Calculated properties

r2SCAN gives a neutral vacant Sc site in monoclinic Nb2ScO6 (No. 14) (Sc-rich regime) an energy of formation with atoms fixed at their unrelaxed positions of 7.18 eV.
r2SCAN+rVV10 gives the (0001) surface plane of rhombohedral Sn2CaN2 (No. 166) (top layer Sn, then N) an outward relaxation of surface Sn atoms relative to the slab center of 0.00 Å.
r2SCAN+U gives tetragonal Mn4Ho8Ba5O21 (No. 87) a root mean square atomic displacement (Ba, ∥ c, 298 K) of 0.083 Å, an rms vibrational amplitude of barium in a direction perpendicular to c at 298 K of 0.087 Å, a root mean square atomic displacement (Ho, ∥ c, 298 K) of 0.063 Å, an rms vibrational amplitude of holmium in a direction perpendicular to c at 298 K of 0.063 Å, a root mean square atomic displacement (Mn, ∥ c, 298 K) of 0.069 Å and an rms vibrational amplitude of manganese in a direction perpendicular to c at 298 K of 0.072 Å.
r2SCAN predicts that monoclinic RhY2Si2 (No. 12) has a DOS within ~0.2 eV of EF of 0.599 states/eV per atom.
r2SCAN gives tetragonal Cu4YCa3O8 (No. 139) a magnetic moment of 0.0 μ_B/atom.
PET-OMat-S (machine-learned potential) predicts that tetragonal Al3Au4 (No. 139) has a lowest optical phonon frequency at Γ (imaginary shown as negative) of 30.99 1/cm.
HSE06 gives CrTaO4 (I41md) a largest magnitude of the magnetisation integrated over one Cr-centred atomic sphere of 2.46 Bohr magnetons.
r2SCAN predicts that orthorhombic PdLaSr2 (No. 63) has a main component Vzz of the EFG tensor at Sr of -1.26 ×10²¹ V/m², an EFG asymmetry parameter η at the Sr site of 0.20, an absolute value of the nuclear quadrupole coupling constant of strontium of 9.28 MHz, a highest NQR transition frequency for Sr of 1.54 MHz, a main component Vzz of the EFG tensor at La of -3.47 ×10²¹ V/m² and an EFG asymmetry parameter η at the La site of 0.89.
r2SCAN gives tetragonal PtY2N2 (No. 139) a worst-axis resistivity scaling figure of merit ρ0 × λ of 215 ×10⁻¹⁶ Ω m².
HSE06 gives tetragonal ordered Ba2Mg0.5Zn0.5 (No. 123) a ΔHf of -0.1 eV/atom.
r2SCAN gives cubic Bi4Ni3Hf3 (No. 220) a main component Vzz of the EFG tensor at Hf of 8.89 ×10²¹ V/m², an EFG asymmetry parameter η at the Hf site of 0.00, an absolute value of the nuclear quadrupole coupling constant of hafnium of 724 MHz, a highest NQR transition frequency for Hf of 155 MHz, a main component Vzz of the EFG tensor at Ni of 1.61 ×10²¹ V/m² and an EFG asymmetry parameter η at the Ni site of 0.00.
r2SCAN predicts that trigonal Ga2Au2MgBa (No. 164) (remark: metallic, and in good metals electrons carry most of the heat) has a carrier thermal conductivity at 300 K according to the Wiedemann–Franz law of 36 W/m-K, a Pugh's ductility index (B/G) of 2.16, a longitudinal sound velocity vL of 3.57 km/s, a vt of 1.91 km/s, a mean acoustic wave velocity of 2.14 km/s, a θ_Debye of 224 K and a lower limit of lattice thermal conductivity of 0.51 W/m-K.
r2SCAN predicts that trigonal Tc2Nb4O17 (No. 150) has a mass per unit volume of 3.90 g/cm^3, a signed distance to the hull of all other phases (positive above) of -11 meV atom⁻¹ and an energy of cohesion of 6.05 eV/atom.
r2SCAN predicts that hexagonal SrLiSb (No. 194) has a mh* (harmonic average over directions) of 0.239 mₑ and a median ħω of optical transitions of 3.451 eV.
MS1 gives NaCl-type PuAs a ΔHf of -1.2 eV/atom.
r2SCAN gives monoclinic ordered Rb0.2Cs0.8F (No. 12) a calculated electronic band gap of 6.2 eV.
r2SCAN predicts that cubic BiYRa2O6 (No. 225) has a mean atomic volume of 16 Å³/atom.
r2SCAN predicts that cubic Bi12SbO20 (No. 197) has a ΔHf of -1.3 eV/atom.
r2SCAN gives rhombohedral SnCo2Fe2 (No. 166) a bulk modulus of 155 GPa.
r2SCAN+rVV10 predicts that monoclinic AuGeSe3 (No. 12) has a mass per unit volume of 6.61 g/cm^3, a signed distance to the hull of all other phases (positive above) of 27 meV atom⁻¹ and an energy of cohesion of 3.38 eV/atom.
r2SCAN+rVV10 predicts that orthorhombic SnTe (No. 63) has a Sn-5s N(EF) per eV per Sn atom of 0.001, a Sn-5p N(EF) per eV per Sn atom of 0.013, a Te-5s N(EF) per eV per Te atom of 0.001 and a Te-5p N(EF) per eV per Te atom of 0.002.
r2SCAN predicts that Ca4PtGe3 (Pmm2) has a stiffness matrix element C44 of 25.8 GPa, a stiffness matrix element C55 of 31.2 GPa and a stiffness matrix element C66 of 34.9 GPa.
r2SCAN+rVV10 with HSE06 band edges gives R-3c LaAlO3(11-20) on R-3m RbTmO2(10-14) (remark: 4f levels left out) a ΔEv (film relative to the substrate) of -0.585 eV and a ΔEc (film relative to the substrate) of -0.458 eV.
r2SCAN gives hexagonal SnIrHf (No. 189) (remark: has imaginary modes; without LO-TO splitting) a maximum zone-center phonon frequency (no LO-TO splitting) of 208 1/cm.